Calculated properties

compound	symmetry	theory	result
Zr36TaGe17N18	P-6m2	DFT (r2SCAN)	unit cell volume 1146 Å³; number of formula units Z 1
gamma-indium monoselenide	-	optB86b-vdW	unit cell volume (hexagonal axes) 356.3 Å³; number of atoms in the cell 12